When CuMgSe2 (R3m) is calculated with PBEsol, the conventional cell volume (hexagonal axes) is 273.9 Å³ and the number of formula units Z is 3.
We ran PBEsol on NaLaZr2O6 (P4/mmm) and found that its conventional cell volume (Z = 1) is 137.4 Å³ and its volume per atom is 13.74 Å³.
We ran HSE06 on ZrSiPo (P4/nmm) and found that its unit cell volume is 146.6 Å³ and its number of formula units Z is 2.
When FeCoSi4 (Imma) is calculated with PBE, the conventional cell volume (Z = 8) is 620.7 Å³.
When Sc2WN4 (Fddd) is calculated with r²SCAN, the cell volume is 724.4 Å³ and the number of atoms in the cell is 56.
We ran MACE-MPA-0 (machine-learned potential) on Ta4C2N (R-3m) and found that its unit cell volume (hexagonal axes, 21 atoms) is 256.1 Å³.
We ran HSE06 on Nb6IrPd (I4/mmm) and found that its unit-cell volume is 271.1 Å³, its number of atoms in the cell is 16 and its volume per atom is 16.95 Å³.
When TlBiCl4 (C2/c) is calculated with PBE, the unit cell volume is 830.4 Å³, the number of formula units Z is 4 and the volume per atom is 34.60 Å³.
We ran PBE on HfTaN2 (P-6m2) and found that its cell volume V is 44.75 Å³, its number of atoms in the cell is 4 and its volume per atom is 11.19 Å³.
When YAlAs2 (Amm2) is calculated with r2SCAN+rVV10, the unit cell volume is 3803 Å³ and the number of atoms in the cell is 160.
We ran MS0 on Ta4W2Mo3 (P-3m1) and found that its volume of the unit cell (9 atoms) is 146.9 Å³.
We ran revPBE+D3 on Pd2Al (Pnma) and found that its unit-cell volume is 166.3 Å³, its number of formula units Z is 4 and its volume per atom is 13.86 Å³.